Computed values

Calculations on Cr12O17S [C2] with r2SCAN+U yield a calculated E_gap of 2.62 eV.